Calculated properties

## ZB InP
AMSET (on r2SCAN's bands) results
electron drift mobility in the PV cell: 3061.5 cm²/Vs
hole drift mobility in the PV cell: 133.5 cm²/Vs

## wurtzite GaN (space group P6_3mc, No. 186), light: 405, lifetime: 1, gap: G0W0, bands: semilocal
AMSET (on r2SCAN's bands) results
electron drift mobility in the PV cell: 1656.9 cm²/Vs
hole drift mobility in the PV cell: 81.7 cm²/Vs